Simulation summary

1. Cu2ZnSnS4 (space group I-4), +3% biaxial strain in the (001) plane, other dimensions held: DFT (PBE) energy relative to the unstrained cell 14.89 meV/atom, mean in-plane stress, positive in tension 3.821 GPa
2. GeCSi6 (space group Pm, monoclinic), -3% biaxial strain in the (001) plane: DFT (PBE) (remark: doubtful) energy relative to the unstrained cell 21.92 meV/atom
3. SrMg2N2 (space group P-3m1), +0.8% uniaxial strain along [11-20]: PET-MAD-S 1.6 (machine-learned potential) energy relative to the unstrained cell 0.447 meV/atom, uniaxial stress, positive in tension 1.272 GPa
4. palladium (Pd), -3% biaxial strain in the (001) plane: PET-OMat-S (machine-learned potential) energy relative to the unstrained cell 8.579 meV/atom, mean in-plane stress, positive in tension -3.478 GPa
5. carbon (C) (space group Fd-3m, cubic), +1.6% biaxial strain in the (001) plane: DFT (PBEsol) energy relative to the unstrained cell 9.997 meV/atom, mean in-plane stress, positive in tension 17.69 GPa
6. ordered PtGe0.125Si0.875 (space group Pm, monoclinic), -3% uniaxial strain along [001]: SevenNet-l3i5 (machine-learned potential) energy relative to the unstrained cell 5.358 meV/atom, uniaxial stress, positive in tension -3.805 GPa
7. B3 zinc oxide, +2.4% uniaxial strain along [110], other dimensions held: MACE-MPA-0 (machine-learned potential) energy relative to the unstrained cell 4.344 meV/atom, uniaxial stress, positive in tension 4.589 GPa
8. B-type scandium oxide, +4.5% uniaxial strain along [001], other dimensions held: rigid-ion Morse (force field) energy relative to the unstrained cell 27.02 meV/atom, uniaxial stress, positive in tension 15.99 GPa
9. zinc-blende ZnS, -1.2% biaxial strain in the (001) plane: Stillinger-Weber (force field) energy relative to the unstrained cell 1.708 meV/atom, mean in-plane stress, positive in tension -1.220 GPa
10. delafossite CuGaO2 (space group R-3m), -1% biaxial strain in the (0001) plane: PET-OMAD-S (machine-learned potential) energy relative to the unstrained cell 1.975 meV/atom, mean in-plane stress, positive in tension -2.949 GPa
11. ordered In0.25Ga0.75Sb (space group P-43m, cubic), -0.75% biaxial strain in the (111) plane: B3LYP (remark: doubtful: it includes the strain energy of another functional's geometry) energy relative to the unstrained cell 4.008 meV/atom
12. rubidium azide (RbN3) (space group P4/mmm, tetragonal), +1.5% biaxial strain in the (100) plane: DFT (PBEsol) energy relative to the unstrained cell 1.283 meV/atom, mean in-plane stress, positive in tension 0.831 GPa
13. cesium auride (CsAu) (space group Pm-3m, cubic), +2.4% biaxial strain in the (110) plane, other dimensions held: DFT (PBEsol) energy relative to the unstrained cell 3.870 meV/atom, mean in-plane stress, positive in tension 0.705 GPa
14. ordered Sc0.5Al0.5N (space group P4/nmm, tetragonal), +0.8% biaxial strain in the (001) plane: RPBE energy relative to the unstrained cell 1.280 meV/atom, mean in-plane stress, positive in tension 2.618 GPa
15. L11 PtCu (space group R-3m), +3% biaxial strain in the (0001) plane, other dimensions held: PET-MAD-S 1.6 (machine-learned potential) energy relative to the unstrained cell 33.18 meV/atom, mean in-plane stress, positive in tension 12.07 GPa
16. marcasite-type ruthenium diarsenide (space group Pnnm, orthorhombic), -0.75% biaxial strain in the (100) plane: PET-OMat-S (machine-learned potential) energy relative to the unstrained cell 1.353 meV/atom, mean in-plane stress, positive in tension -1.619 GPa
17. rock-salt sodium bromide (space group Fm-3m, cubic), -2% uniaxial strain along [001]: MACE-MPA-0 (machine-learned potential) energy relative to the unstrained cell 1.317 meV/atom, uniaxial stress, positive in tension -0.809 GPa
18. AlBP2 (space group R3m), +1.6% uniaxial strain along [0001], other dimensions held: DFT (PBEsol) energy relative to the unstrained cell 3.447 meV/atom, uniaxial stress, positive in tension 4.343 GPa
19. titanium nitride (TiN), +1.2% uniaxial strain along [001]: GFN1-xTB (tight binding) energy relative to the unstrained cell 1.280 meV/atom, uniaxial stress, positive in tension 3.012 GPa
20. B3 aluminum phosphide, +0.75% shear strain between [001] and [110]: PBE+D4 energy relative to the unstrained cell 0.220 meV/atom, shear stress 0.467 GPa
21. AgScSe2 (space group P-3m1, trigonal), +1.5% biaxial strain in the (0001) plane, other dimensions held: PET-OMAD-S (machine-learned potential) energy relative to the unstrained cell 4.365 meV/atom, mean in-plane stress, positive in tension 2.168 GPa
22. famatinite (Cu3SbS4), +1.5% shear strain between [110] and [001]: PET-MAD-S 1.6 (machine-learned potential) energy relative to the unstrained cell 0.626 meV/atom, shear stress 0.659 GPa
23. NaCl-type barium selenide, +1.5% biaxial strain in the (001) plane, other dimensions held: PET-MAD-S 1.6+D3(BJ) (machine-learned potential) energy relative to the unstrained cell 5.296 meV/atom, mean in-plane stress, positive in tension 1.488 GPa
24. hcp titanium, +0.8% biaxial strain in the (0001) plane: GFN1-xTB (tight binding) energy relative to the unstrained cell 2.069 meV/atom, mean in-plane stress, positive in tension 2.077 GPa